rhombohedral Bi (0001)/cubic DyH2 (111) interface | r2SCAN+rVV10 | work of separation 0.644 J/m² | shortest distance across 2.84 Å | contact potential 0.928 eV
rhombohedral PdCoO2 (01-12)/tetragonal InGaAs2 (100) [zincblende (110)] interface | r2SCAN+rVV10 (remark: this method failed a lab check: work of separation) | work of separation 1.36 J/m²
Fm-3m NaF(100) on R-3m BaSiF6(10-10) | r2SCAN+rVV10 | work of separation 0.327 J/m² | shortest distance across 2.20 Å | interface dipole -1.15 eV
I41/amd YSi2(001) on I-42d CdSnAs2(100) | r2SCAN+rVV10 (remark: this method failed a lab check: work of separation) | work of separation 1.03 J/m²
cubic YMg (100)/hexagonal SrAgP (10-10) interface | r2SCAN+rVV10 (remark: this method failed a lab check: work of separation) | work of separation 1.65 J/m²
cubic BaMoO3 (111)/trigonal CaCd2P2 (0001) interface | r2SCAN+rVV10 (remark: this method failed a lab check: work of separation) | work of separation 1.48 J/m²
cubic NaBr (110)/orthorhombic Zn2SnO4 (010) [spinel (110)] interface | r2SCAN+rVV10 | work of separation 0.855 J/m² | shortest distance across 2.21 Å | interface dipole -0.366 eV
R3m ZrCl2(0001) on P21/c Pb2O3(10-2) | r2SCAN+rVV10 | work of separation 0.24 J/m² | shortest distance across 3.19 Å | interface dipole -0.19 eV
Ba (110) in contact with Al-ended LiAlO2 (101) | r2SCAN+rVV10 (remark: this method failed a lab check: a work of adhesion's change between two substrates) | work of separation 1.78 J/m² | work of adhesion (at most twice the metal's surface energy) 0.80 J/m² | contact angle 0 degrees
hexagonal Ti (0001)/hexagonal Ti5Si3 (10-10) interface | r2SCAN+rVV10 | work of separation 4.31 J/m² | shortest distance across 2.52 Å | contact potential 0.99 eV
rhombohedral Al2O3 (01-12)/orthorhombic Ca2Si (001) interface | r2SCAN+rVV10 | work of separation 1.14 J/m² | shortest distance across 2.32 Å | interface dipole 0.372 eV
trigonal MgCl2 (0001)/monoclinic Ta2O5 (100) interface | r2SCAN+rVV10 | work of separation 0.223 J/m² | shortest distance across 3.05 Å | interface dipole -0.144 eV